DFT results

formula	symmetry	system	functional	Sommerfeld coefficient γ [mJ/(mol K²)]
RhPt2AlGa	Cmmm	1 + 1 superlattice	PBEsol+DMFT	2.490
LaScNi2Sn2	P-3m1	-	PBEsol+DMFT	7.566
PtMo2Se2Te4	P-6m2	-	PBEsol+DMFT	8.793
V2GaSi	P63/mmc	-	PBEsol+DMFT	12.704
LaRuCo2	R3m	(11-20) surface, 4.1 Å film	PBEsol+DMFT	80.00
WRh	P4/mmm	(101) surface, 4.5 Å film	PBEsol+DMFT	5.842
ScCo2Ga	Cmcm	-	PBEsol+DMFT	20.632
Y2Pd2Ge	Immm	-	PBEsol+DMFT	5.215
CoAgTe4	P2/m	at 1 GPa	PBEsol+DMFT	7.272
Co2NiPd	P21/m	-	PBEsol+DMFT	97.52
Ni2Pt7	Fmmm	-	PBEsol+DMFT	50.931
ZrFe4Au	F-43m	-1.5% biaxial strain in the (001) plane	PBEsol+DMFT	182.52
V2MoS6	C2/m	-	PBEsol+DMFT	11.007
NbNiCo2	P4/mmm	-	PBEsol+DMFT	21.068
Mn4CoNi3	Fmm2	-	PBEsol+DMFT	93.52
Gd6CoTe2	P-62m	-	PBEsol+DMFT	18.234